BEEF-vdW run on UAuSn (P63/mmc, hexagonal), (11-20) surface plane, 10.0 Å film finished: magnetic moment = 1.06 μB/atom
r²SCAN run on Y4Rh2Co2BC (I4/mmm, tetragonal), -0.5% uniaxial strain along [001] finished: magnetic moment = 0.21 μB/atom
r²SCAN run on NbMoPt6 (P4/mmm), -1% biaxial strain in the (001) plane finished: magnetic moment = 0.38 μB/atom
r2SCAN+U run on RbMn4O8 (C2/m, monoclinic) finished: magnetic moment = 1.00 μB/atom
GGA-PBEsol run on BaFeSbO6 (P312), spins alternating (10-10) planes finished: magnetic moment = 0.00 μB/atom
r²SCAN run on SrRuF6 (P-1, triclinic) finished: magnetic moment = 0.00 μB/atom
r2SCAN+U run on green phase Y-211 finished: magnetic moment = 0.00 μB/atom
GGA-PBEsol run on BaFeO2H (P4/mmm, tetragonal), spins parallel finished: magnetic moment = 0.58 μB/atom
r²SCAN run on melilite-type Ca2BeSi2O7 finished: magnetic moment = 0.00 μB/atom
r²SCAN run on Y12Mn5C15 (P-62m, hexagonal) finished: magnetic moment = 0.08 μB/atom
r2SCAN+rVV10 run on InGa3Sb2As2 (P21) finished: magnetic moment = 0.00 μB/atom
optPBE-vdW run on V4SbSe8 (F-43m, cubic) finished: magnetic moment = 0.56 μB/atom